Calculated properties

Ag₇Cu₃ (P4/mmm), (110) facet, 6.0 Å thick layer
functional: r²SCAN+rVV10
remark: doubtful: it includes the strain energy of another functional's geometry
surface energy: 1.4 J/m2

Pb23CdO24 (Amm2), (001) surface
functional: r²SCAN+rVV10
surface energy: 0.2 J/m2

Pt3Ge2 (Cmcm), (100) surface
functional: r²SCAN
surface energy: 1.1 J/m2

ZnIn₃AsSe₄ (P1), (01-3) facet
functional: r²SCAN+rVV10
surface energy: 0.6 J/m2

Y₄HfN₅ (I4), (001) facet
functional: r²SCAN
surface energy: 1.2 J/m2

BiRu₂O₆ (P-31m), (0001) facet
functional: r²SCAN
surface energy: 0.7 J/m2

Cr3TeSe2 (Cmcm), (100) surface
functional: r²SCAN+rVV10
surface energy: 0.8 J/m2

CaCu₄Ag (Cmmm), (010) facet
functional: r²SCAN
surface energy: 1.1 J/m2

KTaTe2 (P63/mmc), (20-23) surface
functional: r²SCAN+rVV10
remark: perhaps lowered by a distortion
surface energy: 0.5 J/m2

Ni₃AuZn₂ (P4/mmm), (110) facet, 7.9 Å thick layer
functional: PET-OMat-S (machine-learned potential)
surface energy: 1.3 J/m2

Nb₃W₂B₆ (Cmmm), (101) facet
functional: r²SCAN
surface energy: 2.7 J/m2

InSnGeAs (R3m), (02-21) facet
functional: r²SCAN+rVV10
surface energy: 0.9 J/m2

GeF2 (P212121), (101) surface
functional: r²SCAN+D4
surface energy: 0.2 J/m2

Gd₂Ni₂Al (Immm), (011) facet
functional: r²SCAN
surface energy: 1.3 J/m2

SrLaMgTaO₆ (Pc), (110) facet
functional: r²SCAN
surface energy: 1.4 J/m2

HgBeTe₂ (I-42d), (103) facet
functional: r²SCAN+rVV10
surface energy: 0.5 J/m2